Calculated properties

[DFT-HSE06] In2Ga2AlAs2P3 (space group Cm) (remark: doubtful: it includes the strain energy of another functional's geometry): formation energy referenced to the Imm2 phases of In₂Ga₂AlP₅ and In₂Ga₂AlAs₅ = 3.325 meV/atom